Calculated properties

When triclinic beryllium zinc lead arsenide BeZnPb₂As₄ (space group P1, #1) is calculated with r2SCAN meta-GGA, the mass density is 6.542 g/cc, the ⟨dNN⟩ is 2.406 angstrom, the unit cell dimension a is 7.149 angstrom, the b-axis lattice constant is 7.160 angstrom and the unit cell dimension c is 8.284 angstrom. We ran r2SCAN meta-GGA on orthorhombic intermetallic Ti₂Cu₂Zn (space group Cmmm, #65) and found that its K0 is 133 GPa. When monoclinic C₂₂H₈I₂O₂ (space group P2₁/c, #14) is calculated with r²SCAN+rVV10, the formation energy is -0.02 eV/atom. We ran PET-OMAD-S (machine-learned potential) on neutral antisite Rh on the Mg sublattice (RhMg) (12-fold site) in monoclinic intermetallic Mg₂ZrRh (space group C2/m, #12) (pure-element reservoirs, 32-atom supercell) and found that its defect formation energy is -0.57 eV. We ran r²SCAN+U, at the ground state's structure on monoclinic AlLaCaSiN₄ (space group P2₁, #4) and found that its estimated EC − E_5d(Ce³⁺) is 0.49 eV. We ran mBEEF on the (110) facet of tetragonal intermetallic TaIr (space group I4₁/amd, #141) (slab thickness = 9.6 Å) and found that its vacuum work function is 3.93 eV. We ran r²SCAN+rVV10 on tetragonal In₂CdSiAs₄ (space group I4̄2m, #121) (for T = 600 K) and found that its median free path of the heat carriers is 94 nm, its median speed of heat-carrying phonons is 2.2 km s⁻¹ and its median phonon scattering time for heat-carrying modes is 35 ps. When monoclinic potassium mercury neptunium sulfide K₂HgNpS₄ (space group P2/m, #10) is calculated with HSE06 hybrid DFT, the calculated energy band gap is 1.60 eV.